Simulation summary

With DFT (r2SCAN), we obtain for ZrNiCu in Cmcm an electronic density of states at the Fermi level N(E_F) of 0.53 per eV per atom. With hybrid DFT (HSE06), we obtain for Rb4Se8UY3 in R-3m a calculated E_gap of 1.10 eV. Calculations on La5Pd2Rh2 in Cmce with DFT (r2SCAN) yield an average Bader charge of La of 1.26 e, an average Bader charge of Rh of -1.61 e and an average Bader charge of Pd of -1.53 e. With DFT (r2SCAN), we obtain for InPd3Zr8 in P4/mmm a V_zz(In) of -5.87 ×10²¹ V/m², a η of the EFG at In of 0.00, a magnitude of the In quadrupole coupling constant of 110 MHz and a position of the highest-frequency peak in the indium NQR spectrum of 18.3 MHz. Calculations on Co3Ni3Pd2 in P3m1 with hybrid DFT (HSE06) (remark: doubtful: it includes the strain energy of another functional's geometry) yield a formation energy per atom of 0.02 eV atom⁻¹. With DFT (r2SCAN), we obtain for CuLaNi4 in P-6m2 a largest atomic magnetic moment of 0.34 μ_B, a saturation magnetic polarisation J_s of 0.14 T, a modulus of the electron spin polarization P(E_F) of 55 % and an energy change from FM to the most stable non-FM ordering of 13 meV per magnetic atom. With linear response in r2SCAN, we obtain for Cu6Mg4P6Rh in Im-3m (spin-orbit: if heavy) an EPC constant λ (r2SCAN, SOC-corrected where applicable) of 0.44. Calculations on GaKSi in P-6m2 with DFT (r2SCAN) yield a band-gap shift per unit pressure of -20.7 meV/GPa, a calculated band gap volume deformation potential of 0.67 eV, a calculated a_V (lowest direct gap) of -0.02 eV and a K of 32.4 GPa. Calculations on CdEuGeSe4 in Ama2 with DFT (PBEsol) yield a formation energy per atom of -0.87 eV atom⁻¹. Calculations on Ga16Ge7S8Sn in I-4 with r2SCANh yield a calculated E_g (with SOC) of 1.52 eV, a D_calc of 4.65 g/cc and an energy relative to competing phases of 27 meV per atom. Calculations on Al2GaN2P in I-4m2 with MS1 yield a formation energy per atom of -0.67 eV atom⁻¹. With DFT (r2SCAN), we obtain for AlPdTb in P-62m an optical dielectric constant (real part, 633 nm) of -1.4 and an imaginary part of the dielectric function at 633 nm of 16.